DFT results

BaRh$_{5}$As$_{2}$ (Immm, orthorhombic) | DFT-r2SCAN | orbital-resolved DOS at E$_{F}$ for Ba 5d (eV⁻¹ per Ba atom) 0.16 | orbital-resolved DOS at E$_{F}$ for Rh 4d (eV⁻¹ per Rh atom) 0.53 | orbital-resolved DOS at E$_{F}$ for As 4s (eV⁻¹ per As atom) 0.029 | orbital-resolved DOS at E$_{F}$ for As 4p (eV⁻¹ per As atom) 0.21